formula & symmetry & system & method & low-frequency dielectric constant & lab value \\
\hline
Ruddlesden–Popper Sr3Ti2O7 & I4/mmm & - & r2SCAN & 131.1 & static permittivity 57.9 (ceramic, at 2.5 GHz) \\
monoclinic BaSn$_{2}$O$_{3}$ & C2 & - & r2SCAN & 13.2 & - \\
CoFeO(BO3) warwickite & Pnma & - & r²SCAN+U and HSE06 & 12.5 & - \\
tetragonal ScSnO$_{2}$F & P4mm & - & r2SCAN & 27.0 & - \\
triclinic AgBSe$_{2}$ & P$\bar{1}$ & - & r²SCAN and r²SCAN+rVV10 & 7.8 & - \\
monoclinic Na$_{2}$Ga$_{2}$OSe$_{3}$ & C2 & uniaxial [010] strain of +0.5% & PBEsol & 11.2 & - \\
CaMg2H6 & P4/mmm & - & r2SCAN & 12.4 & - \\
monoclinic aluminium oxide & C2/m & - & r2SCAN & 8.4 & Al2O3 (phase not stated): static permittivity 9.9 (at 10 GHz) \\
Fe2P2O7 & P21/c & - & r²SCAN+U and HSE06 & 9.5 & - \\
tetragonal ordered Hg$_{0.5}$Mg$_{0.5}$C$_{2}$N$_{2}$S$_{2}$ & I$\bar{4}$ & - & PBEsol & 5.2 & - \\
tetragonal Rb$_{2}$NaZrOF$_{5}$ & I4mm & - & PBEsol & 9.8 & - \\
monoclinic CoFeP$_{4}$O$_{12}$ & C2/c & - & r²SCAN+U and HSE06 & 6.0 & - \\
monoclinic Ge$_{7}$F$_{16}$ & Cc & - & r²SCAN and r²SCAN+rVV10 & 20.8 & - \\
tetragonal Cs$_{2}$V$_{5}$O$_{13}$ & I4mm & - & r²SCAN+U and HSE06 & 6.5 & - \\
Rb3WO3F3 & R3 & - & r2SCAN & 7.1 & - \\
triclinic magnesium hexafluoroarsenate & P$\bar{1}$ & - & r²SCAN and r²SCAN+rVV10 & 4.0 & - \\